When AgNi₂VS₄ [P4̄2m] is calculated with GGA-PBEsol, the cell volume V (8 atoms) is 157.1 Å³ and the volume per atom is 19.64 Å³. When Mn₄Fe₂InGa [Pmmm] is calculated with GGA-PBEsol, the cell volume V is 100.2 Å³ and the number of atoms in the cell is 8. When BaMgSb2 [P4/nmm] is calculated with r²SCAN+rVV10, the cell volume V (Z = 2) is 256.5 Å³. We ran r²SCAN on CV₂ [P3̄m1] and found that its cell volume V (Z = 1) is 32.27 Å³ and its volume per atom is 10.76 Å³. We ran GGA-PBEsol on SrCaNBr [P3̄m1] and found that its cell volume V (8 atoms) is 173.9 Å³. We ran r²SCAN on Ni₅SnBi [Cmcm] and found that its cell volume V (28 atoms) is 417.5 Å³. When ordered In₀.₅Ga₀.₅Se [P4/mmm] is calculated with r²SCAN, the cell volume V (4 atoms) is 92.13 Å³ and the volume per atom is 23.03 Å³. When AcTc₂Ge₂ [I4/mmm] is calculated with r²SCAN, the cell volume V (10 atoms) is 204.2 Å³. We ran r²SCAN+rVV10 on Tl₂HgSnTe₄ [I4̄2m] and found that its cell volume V is 523.7 Å³ and its number of formula units Z is 2. We ran PET-OMAD-S (machine-learned potential) on In₂Al₄P₃Sb₃ [P3m1] and found that its cell volume V (Z = 1) is 313.5 Å³ and its volume per atom is 26.12 Å³. When MgSnAs2 [P3m1] is calculated with SevenNet-l3i5 (machine-learned potential), the cell volume V (4 atoms) is 113.9 Å³ and the volume per atom is 28.46 Å³. We ran GGA-PBEsol on Y₆Al₂CrN₃ [C2/m] (remark: not the ground state) and found that its cell volume V (24 atoms) is 466.0 Å³. When Ni₂SSe [P4̄m2] is calculated with GGA-PBE, the cell volume V is 69.82 Å³ and the number of formula units Z is 1. When CuCr2S4 [Pbam] is calculated with GGA-PBE, the cell volume V (14 atoms) is 230.7 Å³. We ran GGA-PBEsol on Ni₂Zn₂SbAs [P4mm] and found that its cell volume V is 87.52 Å³, its number of formula units Z is 1 and its volume per atom is 14.59 Å³. When TiMo₃Ge₈ [Pm] is calculated with GGA-PBEsol, the cell volume V is 188.1 Å³ and the number of formula units Z is 1. We ran GGA-PBEsol on L12 Fe₃Ga [Pm3̄m] and found that its cell volume V is 46.59 Å³ and its number of atoms in the cell is 4. When AlBNAs [P6̄m2] is calculated with vdW-DF-C09, the cell volume V (4 atoms) is 60.43 Å³. We ran GGA-PBEsol on ordered Mo₀.₂₅W₀.₇₅O₃ [Pm] and found that its cell volume V (16 atoms) is 222.8 Å³ and its volume per atom is 13.93 Å³. When HfZr₂ [P6̄m2] is calculated with AM05, the cell volume V is 65.99 Å³ and the number of atoms in the cell is 3. When ScPb [Cmcm] is calculated with LDA, the cell volume V (8 atoms) is 188.1 Å³. When Pb₂MnTeO₆ [C2/m] is calculated with r²SCAN+U, the cell volume V (Z = 2) is 266.8 Å³ and the volume per atom is 13.34 Å³. When magnesium sulfate (MgSO₄) [I4̄] is calculated with r²SCAN, the cell volume V (12 atoms) is 204.4 Å³ and the volume per atom is 17.03 Å³. When NbAu2 [Immm] is calculated with r²SCAN, the cell volume V (6 atoms) is 103.5 Å³ and the volume per atom is 17.24 Å³.